We ran r2SCAN+rVV10 on monoclinic Cs3HIF (P21/m, #11) and found that its effective hole mass parallel to b is 6.1 m_0.
We ran r2SCAN on Pb2O3 (R-3) and found that its ab-plane hole mass is 1.1 m_0 and its m_h* (∥ c) is 2.8 m_0.